First-principles data

Crystal; Space group; Theory; Remark; Magnetic moment per formula unit [μB]
tetragonal AgO; P4_2/mmc, no. 131; HSE06; -; 0.00
K2CoGaF7; Imma; r2SCAN; another spin order may be lower; 3.00
cubic FeIn2O4; Fd-3m, no. 227; PBE; another spin order may be lower; 4.10
L21 Co2FeGa; -; r2SCAN; -; 5.2
cubic PbCl2; Fm-3m, no. 225; r2SCAN+rVV10; -; 0.00
tetragonal MgNi2O4; I4_1/amd, no. 141; r2SCAN; -; 2.00
monoclinic Li4TiFe3O8; C2/m, no. 12; r2SCAN; other calculations of this phase find no net moment; 5.18
hexagonal Ti2GaO; P6_3/mmc, no. 194; r2SCAN; the magnetic order is undecided; 0.00
rhombohedral Na2TlIrF6; R3, no. 146; r2SCANh; -; 0.00
MnFeGaO4; Imma; r2SCAN+U; -; 0.00
tetragonal Cs2NbI4F2; I4/mmm, no. 139; r2SCAN+rVV10; -; 0.00
tetragonal Cu2MgS2; P4_12_12, no. 92; r2SCAN; -; 0.00
rhombohedral RbAgV2Se4; R-3m, no. 166; r2SCAN; -; 0.00
Co2Pd; P-62m; optPBE-vdW; another spin order may be lower; 3.78
rhombohedral AgLuTe2; R3m, no. 160; HSE06; -; 0.00
Li7Co8GaC32O32; R3m; r2SCAN; -; 0.00